Calculated properties

At the r2SCAN+rVV10 level, CsGa3I8 (space group C2/m, no. 12) shows an energy above hull of 58 meV/atom, a cohesive energy of 2.51 eV/atom, a density of 4.16 g/cm³ and a formation energy with spin-orbit coupling of -0.702 eV/atom. At the r2SCAN+U+rVV10 level, Cs2GaVCl6 (space group Fm-3m, no. 225) shows an energy above hull of 126 meV/atom and a density of 3.50 g/cm³. At the r2SCAN+rVV10 level, HgGa2Te2S2 (space group C2) shows an energy above hull of 51 meV/atom, a cohesive energy of 3.05 eV/atom, a density of 5.76 g/cm³ and a formation energy with spin-orbit coupling of -0.488 eV/atom. At the r2SCAN+U level, LiFeP3O9 (space group P2_12_12_1, no. 19) shows an energy above hull of 0.0 meV/atom and a density of 3.15 g/cm³.